According to r2SCAN+U shifted to the HSE06 gap, Ca2NiPaO6 (C2/m) has a refractive index (589 nm, nearly ⊥ bc plane) of 2.15, a RI at 589 nm (along b) of 2.40 and a 589 nm refractive index for polarization 7° off the c-axis of 2.44.
At the r2SCAN+rVV10 level, K2CuBr4 (P4/mmm) shows an electron effective mass mn* (density of states) of 13 m₀, a CB effective density of states at room temperature of 1.2e+21 cm⁻³, a gap to the next-higher conduction band in the same spin channel of 2.48 eV, a mh of 2.4 m₀, a density-of-states mass md* for holes of 5.9 m₀ and a hole effective density of states (Nv) at room temperature of 3.6e+20 cm⁻³.
According to r2SCAN meta-GGA, Cd3(BO3)2 (P-1) has an elastic tensor component C11 of 168 GPa, an elastic tensor component C12 of 83.9 GPa, an elastic tensor component C13 of 116 GPa, an elastic tensor component C22 of 125 GPa, an elastic tensor component C23 of 86.1 GPa and an elastic tensor component C33 of 175 GPa.
According to r2SCAN+rVV10 with HSE06 band edges, a film of RuAl(110) on CaO(110) has an n-type SBH of 1.86 eV.
At the r2SCAN meta-GGA level, Hf3Ti2NbN6 (Cm) shows a calculated density of 10.31 g/cc, a cohesion energy of 7.08 eV/atom and a density of states at the Fermi level of 0.319 per eV per atom.
According to DFT (PBEsol), ordered LaAs0.5Sb0.5 (P4/mmm) has a C33 of 154.6 GPa, a C44 of 22.43 GPa, a Voigt-Reuss-Hill Poisson ratio ν_VRH of 0.261, a longitudinal sound velocity vl (polycrystalline) of 4.184 km/s, a polycrystalline transverse sound velocity of 2.382 km/s and a ΘD (elastic) of 250.6 K.
At the PBEsol+D3(BJ) level, BaZnOS (P63mc) (remark: without LO-TO splitting) shows a highest optical phonon frequency at Γ of 616 cm^-1.
At the r2SCAN meta-GGA level, Hf2FeCo (P4/mmm) shows an interband imaginary permittivity ε″ at 3 eV of 19 and an interband imaginary permittivity ε″ at 5 eV of 11.
According to r2SCAN+rVV10 with HSE06 band edges, interstitial H in MgCd7Te8 (F-43m) has a transition level (+/-) above Ev of 1.06 eV and a transition level (+/-) below Ec of 0.69 eV.
According to r2SCAN meta-GGA, ZrNbC2 (R-3m) has a σ_abs/V for a small spherical nanoparticle in water at λ = 400–700 nm of 11 μm²/μm³ and a σ_abs/V for a small spherical nanoparticle in water at λ = 700–1350 nm of 13 μm²/μm³.
According to r2SCAN+U, MnMoF6 (P-1) has a zz component of the Mn electric-field-gradient tensor in its principal axis system of -3.19 ×10²¹ V/m², an asymmetry parameter of the electric field gradient at Mn of 0.24, a Mn NQCC (absolute value) of 25.4 MHz, a highest Mn NQR frequency of 7.54 MHz, a zz component of the Mo electric-field-gradient tensor in its principal axis system of -16.0 ×10²¹ V/m² and an asymmetry parameter of the electric field gradient at Mo of 0.01.
At the r2SCAN meta-GGA level, Ba3InO4F (I4/mcm) shows a conduction-band effective mass of 0.47 m₀.
According to r2SCAN meta-GGA, BaAg2RuF8 (P2/m) has a zz component of the Ag electric-field-gradient tensor in its principal axis system of 9.88 ×10²¹ V/m², an asymmetry parameter of the electric field gradient at Ag of 0.11, a zz component of the Ba electric-field-gradient tensor in its principal axis system of -14.8 ×10²¹ V/m², an asymmetry parameter of the electric field gradient at Ba of 0.69, a Ba NQCC (absolute value) of 84.6 MHz and a highest Ba NQR frequency of 45.5 MHz.
At the r2SCAN meta-GGA level, YMnNi (Imma) shows a maximum atomic magnetic moment μ_max of 3.47 μ_B, a magnetization of 0.73 T, an absolute spin polarisation at the Fermi level of 25 % and an energy by which FM order is favored over the best competing order of 79 meV per magnetic atom.
At the r2SCAN+rVV10 with HSE06 band edges level, a Cu(100)/SrHfO3(010) stack (remark: this method failed a lab check: a barrier's change between two metals on one substrate) shows an n-type SBH of 2.13 eV and a p-type SBH of 3.61 eV.
According to r2SCAN meta-GGA, PdPtF6 (P21/c) (T = 300 K) has a κ_lat (a axis) of 6.9 W/(m·K), a phonon thermal conductivity along b of 7.9 W/(m·K) and a phonon thermal conductivity parallel to c of 7.1 W/(m·K).
According to r2SCAN meta-GGA, TiTe (Pnma) (remark: The state that began with all its spins parallel has moments of quite other sizes, and lies 32 meV per spin above this order in r2SCAN, which is far more than in the model. So its spins don't follow the model, and none of these values can be relied on) has an average titanium spin moment with its induced spin polarisation included of 1.29 μ_B.
According to r2SCAN+SOC, CB electrons in AgGaSnTe4 (I-4) (remark: The undoped crystal's own electrons and holes change the coefficient by 10 μV/K or more up to 10¹⁹ per cm³ at 900 K, and the second set's often at heavier doping and lower temperature too. Those values hang on the gap, and on giving electrons and holes the same relaxation time. r2SCAN usually makes a gap too narrow. HSE06 gives these bands a gap of 0.96 eV) has a Seebeck coefficient α for a doping density of 1e+18/cm³ at room temperature of -382 μV K⁻¹, a Seebeck coefficient α for a doping density of 1e+19/cm³ at room temperature of -195 μV K⁻¹, a Seebeck coefficient α for a doping density of 1e+20/cm³ at room temperature of -68 μV K⁻¹ and a Seebeck coefficient α for a doping density of 1e+21/cm³ at room temperature of -44 μV K⁻¹.
According to r2SCAN+rVV10, the Ta2Te3(20-1)/Cu(110) interface, coincidence cell 4 has an interface separation energy of 1.14 J m⁻², a shortest interfacial contact distance of 2.41 Å and a ΔΦ (Ta2Te3 relative to Cu) of 0.183 eV.
According to r2SCAN+rVV10, Pm-3m ZrRu(100) on P4/nmm SnO(001) (remark: this method failed a lab check: work of separation) has an interface separation energy of 1.80 J m⁻².
At the LDA+SOC level, ordered W0.25Mo0.75N (Pmm2) shows a density of states N(E) averaged over approximately EF ± 0.2 eV of 0.549 states/eV per atom.
According to r2SCAN meta-GGA, CeRu2P2 (103) (I4/mmm) (top layer Ru, then P) has a surface formation energy of 1.29 J m⁻².
According to DFT-LDA, InAl4SbAs4 (R3m) has a frequency of the lowest Γ-point optical mode (negative values denote imaginary frequencies) of 37.93 cm^-1.
At the RPBE level, Fe2Be17 (R-3m) (compare: mixture) shows a RPBE band gap of 0.00 eV.
At the r2SCAN+rVV10 level, BaYAuSe2S (Cmcm) shows a convex hull distance ΔE_hull of 28 meV/atom, a cohesion energy of 4.94 eV/atom, a calculated density of 6.71 g/cc and a formation energy with SOC of -1.793 eV/atom.
At the r2SCAN meta-GGA level, TiPt4Zn2Ga (P4/mmm) shows a density of electronic states at εF of 0.32 per eV per atom.
According to r2SCAN meta-GGA, Sr2Ir2Al (Immm) has a σ_abs/V for a small spherical nanoparticle in water at λ = 400–700 nm of 16 μm²/μm³ and a σ_abs/V for a small spherical nanoparticle in water at λ = 700–1350 nm of 6.3 μm²/μm³.
According to r2SCAN+rVV10, Al3Te2Se2 (C2/m) (+1.5% (100) biaxial strain) has a density of states N(E) averaged over approximately EF ± 0.2 eV of 0.221 states/eV per atom.
According to r2SCAN meta-GGA, Ti6Rh2N (P21/c) has a CIELAB lightness L* of 74, a redness (a*) of 3, a b* (CIELAB color) of 2 and a colour coordinate C* (CIELAB) of 4.
At the r2SCAN meta-GGA level, YScMgRu (P4mm) shows a formation energy per atom of -0.34 eV/atom.
At the r2SCAN shifted to the HSE06 gap+SOC level, CsBiP2S6 (P21) shows a computed absorption onset relative to the band gap of 0.05 eV, an E_onset (direct absorption, α = 10/μm) of 2.77 eV, an α at 589 nm (direct transitions only) of 0.00 per μm and a photovoltaic efficiency limit of a 0.5 μm film from direct optical transitions of 11.0 %.
At the HSE06 hybrid DFT level, Li3Cr4O8 (R-3m) shows a max. abs. magnetic moment per Cr atom (within atomic spheres) of 2.44 μ_B.